Computed values

Crystal & Functional & HSE06 refractive index & Δn (HSE06) \\
\hline
olivine-type lithium lutetium silicate & HSE06, on the structure from r2SCANh, of the electrons alone, at long wavelengths & 1.711 & 0.034 \\